Ga4AgRh5 [#123] by r2SCAN meta-GGA -> unit cell volume 139.6 Å³, number of formula units Z 1, volume per atom 13.96 Å³
cubic strontium titanate by r²SCAN+D3(BJ) -> unit cell volume 59.09 Å³, number of formula units Z 1